KNbTe2 (space group P63/mmc)
functional: r2SCAN+rVV10
conventional cell volume (Z = 2): 222.8 Å³

tungsten sulfide WS3 (space group P4/ncc)
functional: r2SCAN meta-GGA
conventional cell volume: 404.1 Å³
number of atoms in the cell: 16

lithium hafnium iodide Li2HfI6 (space group R3)
functional: r2SCAN+rVV10
conventional cell volume (hexagonal axes, 27 atoms): 916.7 Å³

tantalum fluoride TaF (space group Pm-3m)
functional: r2SCAN meta-GGA
conventional cell volume (Z = 3): 85.08 Å³

sodium nickel tin oxide Na2NiSn3O8 (space group R3m)
functional: HSE06 hybrid DFT
conventional cell volume (hexagonal axes): 589.3 Å³
number of formula units Z: 3

rubidium lead chloride Rb2PbCl4 (space group C2/m)
functional: r2SCAN meta-GGA
conventional cell volume (Z = 2): 453.7 Å³

mercury zinc tin arsenide HgZnSn2As4 (space group I-4)
functional: HSEsol
conventional cell volume: 417.3 Å³
number of atoms in the cell: 16

In2Al2PSb3 (space group Cm)
functional: HSE06 hybrid DFT
conventional cell volume: 473.7 Å³
number of atoms in the cell: 16

B1 YAs
functional: DFT (PBE)
conventional cell volume: 198.0 Å³
number of formula units Z: 4
volume per atom: 24.75 Å³

tin arsenide Sn4As3 (space group R-3m)
functional: LAK
conventional cell volume (hexagonal axes, 21 atoms): 593.2 Å³

hexagonal BN
functional: DFT-LDA
conventional cell volume: 34.37 Å³
number of formula units Z: 2

SrPbCu2O2S2 (space group P3m1)
functional: optPBE-vdW
conventional cell volume: 152.0 Å³
number of atoms in the cell: 8
volume per atom: 19.00 Å³

SrB2C2 (space group I4/mcm)
functional: r2SCAN+rVV10
conventional cell volume: 235.2 Å³
number of atoms in the cell: 20

RaAgTeF (space group P4/nmm)
functional: r2SCAN+rVV10
conventional cell volume (Z = 2): 206.6 Å³

intermetallic RhPt4In (space group C2/m)
functional: r2SCAN meta-GGA
conventional cell volume: 187.9 Å³
number of formula units Z: 2

gold nickel fluoride AuNiF6 (space group R-3)
functional: r2SCAN+rVV10
conventional cell volume (hexagonal axes, 24 atoms): 287.1 Å³
volume per atom: 11.96 Å³